Compound & Symmetry & Theory & Result \\
\hline
CdMg4STe4 & Imm2 & HSE & unit cell volume 633.6 Å³; number of formula units Z 2; volume per atom 31.68 Å³ \\
ceria (CeO2) & Fm-3m & PBE+D3(BJ) & unit cell volume 161.5 Å³; number of atoms in the cell 12; volume per atom 13.46 Å³ \\
LaIn2 & Fd-3m & r²SCAN & unit cell volume 654.7 Å³; number of atoms in the cell 24; volume per atom 27.28 Å³ \\
KLiCdTe2 & I-4m2 & PET-OMAD-S (machine-learned potential) & unit cell volume (10 atoms) 300.8 Å³; volume per atom 30.08 Å³ \\